Simulation summary

r2SCAN run on RaSi6N8 in Imm2 finished: convex hull distance ΔE_hull = 0.0 meV/atom, energy of cohesion = 5.82 eV atom⁻¹, D_calc = 4.62 g/cm³, ΔEf with SOC = -1.298 eV atom⁻¹
r2SCAN run on Cs2TcOF5 in I4mm finished: convex hull distance ΔE_hull = 45 meV/atom, energy of cohesion = 4.29 eV atom⁻¹, D_calc = 4.19 g/cm³
r2SCAN+rVV10 run on C7H9Cl4Hg2NO in P-1 finished: convex hull distance ΔE_hull = 179 meV/atom, energy of cohesion = 4.07 eV atom⁻¹, D_calc = 3.47 g/cm³, ΔEf with SOC = -0.347 eV atom⁻¹
r2SCAN run on InF2 in C2/m finished: convex hull distance ΔE_hull = 0.0 meV/atom, energy of cohesion = 3.89 eV atom⁻¹, D_calc = 5.71 g/cm³; vs measured: InF2 (phase not stated): density = 6.01 g/cm³
r2SCAN+U run on SrNiF5 in P212121 finished: convex hull distance ΔE_hull = 0.0 meV/atom, D_calc = 4.59 g/cm³
r2SCAN run on TlSb4F13 in I-4 finished: convex hull distance ΔE_hull = 0.0 meV/atom, energy of cohesion = 3.76 eV atom⁻¹, D_calc = 5.20 g/cm³, ΔEf with SOC = -2.427 eV atom⁻¹
r2SCAN+rVV10 run on CdH2SeBr2 in Cmc21 finished: convex hull distance ΔE_hull = 35 meV/atom, energy of cohesion = 2.44 eV atom⁻¹, D_calc = 4.34 g/cm³
r2SCAN+U+rVV10 run on Fe2SnI8 in C2/m finished: convex hull distance ΔE_hull = 116 meV/atom, D_calc = 4.59 g/cm³, ΔEf with SOC = -0.292 eV atom⁻¹
r2SCAN run on NaNO in P21/c finished: convex hull distance ΔE_hull = 72 meV/atom, energy of cohesion = 3.72 eV atom⁻¹, D_calc = 2.54 g/cm³; vs measured: NaNO (phase not stated): density = 2.466 g/cm³ (303 K)
r2SCAN run on TbHoCF2 in P3m1 (remark: 4f levels left out) finished: convex hull distance ΔE_hull = 1 meV/atom, D_calc = 8.52 g/cm³
r2SCAN+rVV10 run on TlYZnSe3 in Cmcm finished: convex hull distance ΔE_hull = 31 meV/atom, energy of cohesion = 4.06 eV atom⁻¹, D_calc = 6.22 g/cm³, ΔEf with SOC = -1.290 eV atom⁻¹
r2SCAN run on BaScHS2 in P4/mmm finished: convex hull distance ΔE_hull = 32 meV/atom, energy of cohesion = 4.74 eV atom⁻¹, D_calc = 3.86 g/cm³
r2SCAN+rVV10 run on Cs2NaZrI6 in C2/m finished: convex hull distance ΔE_hull = 48 meV/atom, energy of cohesion = 3.17 eV atom⁻¹, D_calc = 4.46 g/cm³, ΔEf with SOC = -1.415 eV atom⁻¹
r2SCAN run on RuMo2Se4 in P-1 finished: convex hull distance ΔE_hull = 0.0 meV/atom, energy of cohesion = 4.62 eV atom⁻¹, D_calc = 6.65 g/cm³
r2SCAN run on Ce2BiH3 in C2/m finished: convex hull distance ΔE_hull = 22 meV/atom, energy of cohesion = 3.68 eV atom⁻¹, D_calc = 7.38 g/cm³
r2SCAN+rVV10 run on ordered Mg0.25Cd0.75Te in P-43m finished: convex hull distance ΔE_hull = 2 meV/atom, energy of cohesion = 2.62 eV atom⁻¹, D_calc = 5.28 g/cm³, ΔEf with SOC = -0.634 eV atom⁻¹
r2SCAN+U run on TlCu(SO4)2 in P-3 finished: convex hull distance ΔE_hull = 80 meV/atom, D_calc = 4.67 g/cm³, ΔEf with SOC = -1.275 eV atom⁻¹
r2SCAN run on Y3MnS6 in Cmc21 finished: convex hull distance ΔE_hull = 83 meV/atom, energy of cohesion = 5.28 eV atom⁻¹, D_calc = 3.73 g/cm³
r2SCAN run on PbOs(PO4)2 in C2/m finished: convex hull distance ΔE_hull = 17 meV/atom, energy of cohesion = 5.26 eV atom⁻¹, D_calc = 6.17 g/cm³, ΔEf with SOC = -1.862 eV atom⁻¹
r2SCAN+U+rVV10 run on ordered Cs0.5K0.5CoCl4 in P-1 finished: convex hull distance ΔE_hull = 82 meV/atom, D_calc = 2.68 g/cm³
r2SCAN run on RbKF3 in Imma finished: convex hull distance ΔE_hull = 35 meV/atom, energy of cohesion = 3.21 eV atom⁻¹, D_calc = 2.82 g/cm³
r2SCAN run on Fr2RbHgF6 in Fm-3m finished: convex hull distance ΔE_hull = 0.0 meV/atom, D_calc = 6.27 g/cm³, ΔEf with SOC = -2.315 eV atom⁻¹
r2SCAN+rVV10 run on CaCd2Cl6 in R3 finished: convex hull distance ΔE_hull = 43 meV/atom, energy of cohesion = 3.26 eV atom⁻¹, D_calc = 3.42 g/cm³
r2SCAN+U+rVV10 run on Cs2Cu2MnCl6 in C2/m finished: convex hull distance ΔE_hull = 35 meV/atom, D_calc = 3.84 g/cm³